Crystal & Space group & Method & Elastic constant (C11) [GPa] & Elastic constant (C12) [GPa] & Elastic constant (C13) [GPa] & Elastic constant (C33) [GPa] & Elastic constant (C44) [GPa] & Elastic constant (C14) [GPa] \\
\hline
Sr2Pd5Au12 & R-3m & r²SCAN & 169 & 102 & 91.7 & 202 & 25.5 & 2.6 \\